Task: estimate the HSE06, as a correction to r²SCAN+rVV10 result for the (110) surface of inverse trirutile Cr2WO6 [P42/mnm] (atoms: relaxed in HSE06).
Answer: surface ionisation energy by HSE06 7.93 eV and surface electron affinity by HSE06 5.13 eV

Q: What does HSE06, as a correction to r²SCAN+rVV10 give for the Na2AsSe2S (110) surface [C2/m] (remark: the crystal distorts in a learned potential)?
A: The surface ionisation energy by HSE06 is 5.64 eV and the surface electron affinity by HSE06 is 3.57 eV.

Task: estimate the HSE06, as a correction to r²SCAN+rVV10 result for the (110) surface of In4AsP3 [P-43m].
Answer: surface ionisation energy by HSE06 5.48 eV and surface electron affinity by HSE06 at the most stable face 4.16 eV

Q: What does HSE06, as a correction to r²SCAN+rVV10 give for the Hg2MgTe3 (010) surface [Cc]?
A: The surface ionisation energy by HSE06 is 5.65 eV and the surface electron affinity by HSE06 is 4.59 eV.